r2SCAN predicts that chalcopyrite ZnGeAs2 has a 11 component of the elastic stiffness tensor in Voigt notation of 110 GPa, a 12 component of the elastic stiffness tensor in Voigt notation of 49.1 GPa, a 13 component of the elastic stiffness tensor in Voigt notation of 50.0 GPa, a 33 component of the elastic stiffness tensor in Voigt notation of 110 GPa, a 44 component of the elastic stiffness tensor in Voigt notation of 57.1 GPa and a 66 component of the elastic stiffness tensor in Voigt notation of 55.9 GPa.
r2SCAN predicts that YPtCuGa2 (P4/nmm) has a 11 component of the elastic stiffness tensor in Voigt notation of 137 GPa, a 12 component of the elastic stiffness tensor in Voigt notation of 106 GPa, a 13 component of the elastic stiffness tensor in Voigt notation of 111 GPa, a 33 component of the elastic stiffness tensor in Voigt notation of 158 GPa, a 44 component of the elastic stiffness tensor in Voigt notation of 32.7 GPa and a 66 component of the elastic stiffness tensor in Voigt notation of 28.5 GPa.
r2SCAN gives Ta2FePdSn2 (I-42d) a 11 component of the elastic stiffness tensor in Voigt notation of 271 GPa, a 12 component of the elastic stiffness tensor in Voigt notation of 123 GPa, a 13 component of the elastic stiffness tensor in Voigt notation of 117 GPa, a 33 component of the elastic stiffness tensor in Voigt notation of 280 GPa, a 44 component of the elastic stiffness tensor in Voigt notation of 78.4 GPa and a 66 component of the elastic stiffness tensor in Voigt notation of 72.9 GPa.
r²SCAN+rVV10 predicts that C9H9NO4 (P-1) has a 11 component of the elastic stiffness tensor in Voigt notation of 19.1 GPa, a 12 component of the elastic stiffness tensor in Voigt notation of 7.5 GPa, a 13 component of the elastic stiffness tensor in Voigt notation of 8.5 GPa, a 22 component of the elastic stiffness tensor in Voigt notation of 34.7 GPa, a 23 component of the elastic stiffness tensor in Voigt notation of 7.9 GPa and a 33 component of the elastic stiffness tensor in Voigt notation of 20.4 GPa.
r²SCAN+rVV10 predicts that Ni5SiSe2 (I4/mmm) has a 11 component of the elastic stiffness tensor in Voigt notation of 189 GPa, a 12 component of the elastic stiffness tensor in Voigt notation of 41.2 GPa, a 13 component of the elastic stiffness tensor in Voigt notation of 29.8 GPa, a 33 component of the elastic stiffness tensor in Voigt notation of 66.8 GPa, a 44 component of the elastic stiffness tensor in Voigt notation of 33.6 GPa and a 66 component of the elastic stiffness tensor in Voigt notation of 80.8 GPa.
r2SCAN gives MgGa2SnO6 (R3) a 15 component of the elastic stiffness tensor in Voigt notation of -1.1 GPa.
r2SCAN predicts that Pb3ZrTi2O9 (Cm) has a 46 component of the elastic stiffness tensor in Voigt notation of -6.8 GPa.
r2SCAN gives HfZrTiNi2Pd2As4 (Pm) a 44 component of the elastic stiffness tensor in Voigt notation of 70.3 GPa, a 55 component of the elastic stiffness tensor in Voigt notation of 47.4 GPa, a 66 component of the elastic stiffness tensor in Voigt notation of 72.2 GPa, a 15 component of the elastic stiffness tensor in Voigt notation of 4.7 GPa, a 25 component of the elastic stiffness tensor in Voigt notation of 0.5 GPa and a 35 component of the elastic stiffness tensor in Voigt notation of 4.5 GPa.
r²SCAN+rVV10 predicts that C10H7BF2N2O2 (P-1) has a 11 component of the elastic stiffness tensor in Voigt notation of 21.7 GPa, a 12 component of the elastic stiffness tensor in Voigt notation of 13.2 GPa, a 13 component of the elastic stiffness tensor in Voigt notation of 13.1 GPa, a 22 component of the elastic stiffness tensor in Voigt notation of 13.3 GPa, a 23 component of the elastic stiffness tensor in Voigt notation of 11.6 GPa and a 33 component of the elastic stiffness tensor in Voigt notation of 25.5 GPa.
r2SCAN gives Sc4Pt2CuAu (R-3m) a 11 component of the elastic stiffness tensor in Voigt notation of 188 GPa, a 12 component of the elastic stiffness tensor in Voigt notation of 104 GPa, a 13 component of the elastic stiffness tensor in Voigt notation of 96.4 GPa, a 33 component of the elastic stiffness tensor in Voigt notation of 169 GPa, a 44 component of the elastic stiffness tensor in Voigt notation of 39.4 GPa and a 14 component of the elastic stiffness tensor in Voigt notation of -8.9 GPa.
r2SCAN gives BaPdO(AsO4) (C2/c) a 44 component of the elastic stiffness tensor in Voigt notation of 30.1 GPa, a 55 component of the elastic stiffness tensor in Voigt notation of 19.5 GPa, a 66 component of the elastic stiffness tensor in Voigt notation of 8.3 GPa, a 15 component of the elastic stiffness tensor in Voigt notation of -1.9 GPa, a 25 component of the elastic stiffness tensor in Voigt notation of -8.2 GPa and a 35 component of the elastic stiffness tensor in Voigt notation of -37.9 GPa.
r2SCAN predicts that 6-MnP4 (P-1) has a 44 component of the elastic stiffness tensor in Voigt notation of 98.8 GPa, a 55 component of the elastic stiffness tensor in Voigt notation of 113 GPa, a 66 component of the elastic stiffness tensor in Voigt notation of 171 GPa, a 14 component of the elastic stiffness tensor in Voigt notation of -2.4 GPa, a 15 component of the elastic stiffness tensor in Voigt notation of -18.9 GPa and a 16 component of the elastic stiffness tensor in Voigt notation of 3.1 GPa.
r²SCAN+rVV10 predicts that K2As2P (Fmmm) has a 11 component of the elastic stiffness tensor in Voigt notation of 26.1 GPa, a 12 component of the elastic stiffness tensor in Voigt notation of 16.0 GPa, a 13 component of the elastic stiffness tensor in Voigt notation of 7.5 GPa, a 22 component of the elastic stiffness tensor in Voigt notation of 42.2 GPa, a 23 component of the elastic stiffness tensor in Voigt notation of 12.0 GPa and a 33 component of the elastic stiffness tensor in Voigt notation of 33.9 GPa.
r2SCAN predicts that MgVB4 (P6/mmm) has a 11 component of the elastic stiffness tensor in Voigt notation of 587 GPa, a 12 component of the elastic stiffness tensor in Voigt notation of 50.3 GPa, a 13 component of the elastic stiffness tensor in Voigt notation of 31.2 GPa, a 33 component of the elastic stiffness tensor in Voigt notation of 386 GPa and a 44 component of the elastic stiffness tensor in Voigt notation of 109 GPa.
r2SCAN gives CuGeON (Pmc21) a 11 component of the elastic stiffness tensor in Voigt notation of 247 GPa, a 12 component of the elastic stiffness tensor in Voigt notation of 56.8 GPa, a 13 component of the elastic stiffness tensor in Voigt notation of 18.2 GPa, a 22 component of the elastic stiffness tensor in Voigt notation of 154 GPa, a 23 component of the elastic stiffness tensor in Voigt notation of 58.6 GPa and a 33 component of the elastic stiffness tensor in Voigt notation of 95.8 GPa.
r2SCAN gives ZnBeSe2 (Pna21) a 11 component of the elastic stiffness tensor in Voigt notation of 128 GPa, a 12 component of the elastic stiffness tensor in Voigt notation of 48.8 GPa, a 13 component of the elastic stiffness tensor in Voigt notation of 33.5 GPa, a 22 component of the elastic stiffness tensor in Voigt notation of 131 GPa, a 23 component of the elastic stiffness tensor in Voigt notation of 35.0 GPa and a 33 component of the elastic stiffness tensor in Voigt notation of 153 GPa.
r2SCAN predicts that CaFe2C2 (Fddd) has a 44 component of the elastic stiffness tensor in Voigt notation of 86.4 GPa, a 55 component of the elastic stiffness tensor in Voigt notation of 122 GPa and a 66 component of the elastic stiffness tensor in Voigt notation of 95.6 GPa.
r2SCAN gives fischesserite (Ag3AuSe2) a 11 component of the elastic stiffness tensor in Voigt notation of 70.0 GPa, a 12 component of the elastic stiffness tensor in Voigt notation of 50.3 GPa and a 44 component of the elastic stiffness tensor in Voigt notation of 16.0 GPa.
r2SCAN gives Cr3FeAl2 (P4mm) a 11 component of the elastic stiffness tensor in Voigt notation of 226 GPa, a 12 component of the elastic stiffness tensor in Voigt notation of 83.3 GPa, a 13 component of the elastic stiffness tensor in Voigt notation of 72.9 GPa, a 33 component of the elastic stiffness tensor in Voigt notation of 197 GPa, a 44 component of the elastic stiffness tensor in Voigt notation of 128 GPa and a 66 component of the elastic stiffness tensor in Voigt notation of 127 GPa.
r²SCAN+rVV10 gives C4H12N2O8P2Zn2 (P-1) a 44 component of the elastic stiffness tensor in Voigt notation of 25.8 GPa, a 55 component of the elastic stiffness tensor in Voigt notation of 20.2 GPa, a 66 component of the elastic stiffness tensor in Voigt notation of 22.4 GPa, a 14 component of the elastic stiffness tensor in Voigt notation of -11.0 GPa, a 15 component of the elastic stiffness tensor in Voigt notation of 4.9 GPa and a 16 component of the elastic stiffness tensor in Voigt notation of 2.9 GPa.
r²SCAN+rVV10 gives Ba2Y3S6 (C2/m) a 44 component of the elastic stiffness tensor in Voigt notation of 40.3 GPa, a 55 component of the elastic stiffness tensor in Voigt notation of 40.7 GPa, a 66 component of the elastic stiffness tensor in Voigt notation of 35.0 GPa, a 15 component of the elastic stiffness tensor in Voigt notation of -15.5 GPa, a 25 component of the elastic stiffness tensor in Voigt notation of 15.4 GPa and a 35 component of the elastic stiffness tensor in Voigt notation of 0.0 GPa.
r2SCAN gives Ba6Au5 (Immm) a 11 component of the elastic stiffness tensor in Voigt notation of 47.7 GPa, a 12 component of the elastic stiffness tensor in Voigt notation of 18.6 GPa, a 13 component of the elastic stiffness tensor in Voigt notation of 25.6 GPa, a 22 component of the elastic stiffness tensor in Voigt notation of 53.6 GPa, a 23 component of the elastic stiffness tensor in Voigt notation of 18.8 GPa and a 33 component of the elastic stiffness tensor in Voigt notation of 47.5 GPa.
r²SCAN+U gives NaFe2Mo3O12 (P-1) a 45 component of the elastic stiffness tensor in Voigt notation of -5.4 GPa, a 46 component of the elastic stiffness tensor in Voigt notation of 0.3 GPa and a 56 component of the elastic stiffness tensor in Voigt notation of -3.7 GPa.
r²SCAN+rVV10 predicts that C4H6N2O7SSr (P-1) has a 24 component of the elastic stiffness tensor in Voigt notation of -3.2 GPa, a 25 component of the elastic stiffness tensor in Voigt notation of 1.8 GPa, a 26 component of the elastic stiffness tensor in Voigt notation of -6.3 GPa, a 34 component of the elastic stiffness tensor in Voigt notation of -6.3 GPa, a 35 component of the elastic stiffness tensor in Voigt notation of 5.1 GPa and a 36 component of the elastic stiffness tensor in Voigt notation of 0.4 GPa.
r²SCAN+U gives tetragonal BiCoO3 (P4mm) a 11 component of the elastic stiffness tensor in Voigt notation of 183 GPa, a 12 component of the elastic stiffness tensor in Voigt notation of 96.2 GPa, a 13 component of the elastic stiffness tensor in Voigt notation of 48.8 GPa, a 33 component of the elastic stiffness tensor in Voigt notation of 102 GPa, a 44 component of the elastic stiffness tensor in Voigt notation of 21.3 GPa and a 66 component of the elastic stiffness tensor in Voigt notation of 92.8 GPa.
r2SCAN predicts that La2Cu3 (Cmcm) has a 44 component of the elastic stiffness tensor in Voigt notation of 11.8 GPa, a 55 component of the elastic stiffness tensor in Voigt notation of 16.2 GPa and a 66 component of the elastic stiffness tensor in Voigt notation of 14.2 GPa.
r2SCAN predicts that ScZrRuCu (F-43m) has a 11 component of the elastic stiffness tensor in Voigt notation of 189 GPa, a 12 component of the elastic stiffness tensor in Voigt notation of 119 GPa and a 44 component of the elastic stiffness tensor in Voigt notation of 57.7 GPa.
r2SCAN gives Hf2TiNi2Pd2As4 (Pm) a 11 component of the elastic stiffness tensor in Voigt notation of 191 GPa, a 12 component of the elastic stiffness tensor in Voigt notation of 105 GPa, a 13 component of the elastic stiffness tensor in Voigt notation of 99.3 GPa, a 22 component of the elastic stiffness tensor in Voigt notation of 216 GPa, a 23 component of the elastic stiffness tensor in Voigt notation of 116 GPa and a 33 component of the elastic stiffness tensor in Voigt notation of 252 GPa.
r2SCAN gives Y6AuS5 (C2/m) a 46 component of the elastic stiffness tensor in Voigt notation of 21.9 GPa.
r2SCAN predicts that Ca2Mg12Al7 (P-3) has a 15 component of the elastic stiffness tensor in Voigt notation of 2.3 GPa.
r2SCAN gives Sc4ZrAl (Cmmm) a 44 component of the elastic stiffness tensor in Voigt notation of 47.7 GPa, a 55 component of the elastic stiffness tensor in Voigt notation of 59.8 GPa and a 66 component of the elastic stiffness tensor in Voigt notation of 47.0 GPa.
r2SCAN gives KAu4Sn6 (Fddd) a 11 component of the elastic stiffness tensor in Voigt notation of 95.9 GPa, a 12 component of the elastic stiffness tensor in Voigt notation of 46.8 GPa, a 13 component of the elastic stiffness tensor in Voigt notation of 51.4 GPa, a 22 component of the elastic stiffness tensor in Voigt notation of 100 GPa, a 23 component of the elastic stiffness tensor in Voigt notation of 43.4 GPa and a 33 component of the elastic stiffness tensor in Voigt notation of 92.5 GPa.